Computed values

Q: What does PBEsol give for HfSiC<sub>2</sub> [P6<sub>3</sub>mc, no. 186]?
A: The unit cell volume is 104.5 Å³ and the number of formula units Z is 2.

Q: What does r²SCAN give for Hf<sub>3</sub>NbC<sub>2</sub>N<sub>2</sub> [P4mm, no. 99]?
A: The unit-cell volume (Z = 1) is 94.61 Å³.

Task: estimate the LDA result for SnGeSi<sub>6</sub> [Pm, no. 6].
Answer: conventional cell volume 169.8 Å³ and number of formula units Z 1

Task: estimate the rMS-RPBEl result for RuCuZn<sub>2</sub> [Fm-3m, no. 225].
Answer: cell volume (Z = 4) 208.2 Å³ and volume per atom 13.01 Å³

Q: What does r²SCAN give for Ba<sub>2</sub>YbCu<sub>4</sub>O<sub>8</sub> [Cmmm, no. 65]?
A: The volume of the unit cell (Z = 2) is 399.6 Å³.

Q: What does r²SCAN give for Ca<sub>2</sub>AgCu<sub>4</sub>As<sub>3</sub> [P-4m2, no. 115]?
A: The unit cell volume (Z = 1) is 176.9 Å³ and the volume per atom is 17.69 Å³.

Task: estimate the HSE06 result for Zn<sub>4</sub>CdS<sub>4</sub>Se [I-4, no. 82].
Answer: volume of the conventional unit cell 432.0 Å³, number of formula units Z 2 and volume per atom 21.60 Å³

Q: What does PET-OMat-S (machine-learned potential) give for Cs2RbKH4 [Cmmm]?
A: The cell volume is 476.3 Å³ and the number of formula units Z is 2.

Q: What does r²SCAN give for Cd3Mg2SeTe4 [R3m]?
A: The conventional cell volume (hexagonal axes, 30 atoms) is 999.8 Å³.

Task: estimate the r2SCAN+D3(BJ)-ATM result for Rb<sub>2</sub>TiCl<sub>4</sub>Br<sub>2</sub> [I4/mmm, no. 139].
Answer: unit-cell volume 516.0 Å³ and number of formula units Z 2

Task: estimate the r2SCAN+rVV10 result for LiMgAuAl<sub>2</sub>O<sub>5</sub> [P2<sub>1</sub>/m, no. 11].
Answer: volume of the unit cell 190.8 Å³ and number of formula units Z 2

Task: estimate the PBE result for Ge<sub>2</sub>SiC<sub>3</sub> [Cm, no. 8].
Answer: unit cell volume (Z = 2) 143.2 Å³ and volume per atom 11.93 Å³

Q: What does HSEsol give for TiTaPtAl<sub>3</sub> [Amm2, no. 38]?
A: The unit cell volume (12 atoms) is 183.4 Å³.

Task: estimate the SevenNet-l3i5 (machine-learned potential) result for Ru [Cmcm].
Answer: cell volume V 55.77 Å³ and number of atoms in the cell 4

Task: estimate the OFR2 result for BaTiO<sub>3</sub> [P6<sub>3</sub>/mmc, no. 194].
Answer: unit-cell volume (Z = 2) 143.3 Å³

Task: estimate the r²SCAN result for Ti2FeSn3 [Cmmm] (remark: not the ground state; doubtful).
Answer: unit cell volume (Z = 2) 256.6 Å³ and volume per atom 21.38 Å³

Q: What does PBEsol give for Mg<sub>3</sub>SeTe<sub>2</sub> [P3m1, no. 156]?
A: The unit-cell volume is 185.1 Å³ and the number of atoms in the cell is 6.

Task: estimate the r2SCAN+rVV10 result for HfP<sub>2</sub>S<sub>8</sub> [C2/m, no. 12].
Answer: volume of the conventional unit cell (Z = 2) 528.9 Å³

Task: estimate the MACE-MPA-0 (machine-learned potential) result for Nd2AlGaO6 [R-3].
Answer: unit cell volume (hexagonal axes, 30 atoms) 340.2 Å³

Q: What does LDA give for Cd<sub>2</sub>Cu<sub>2</sub>PAs [P-6m2, no. 187]?
A: The unit cell volume is 100.6 Å³ and the number of formula units Z is 1.

Task: estimate the PET-OMat-S (machine-learned potential) result for CsCl-type RuSi [Pm-3m, no. 221].
Answer: volume of the conventional unit cell (Z = 1) 25.31 Å³

Task: estimate the r²SCAN result for Hf4GeC2P [P-6m2].
Answer: volume of the unit cell (8 atoms) 124.1 Å³

Q: What does HISS+SOC give for HgZn3Te4 [Amm2]?
A: The unit-cell volume (16 atoms) is 478.3 Å³.

Task: estimate the PBEsol result for K<sub>2</sub>Ni<sub>3</sub>SbO<sub>8</sub> [R-3m, no. 166].
Answer: unit cell volume (hexagonal axes, Z = 3) 527.5 Å³ and volume per atom 12.56 Å³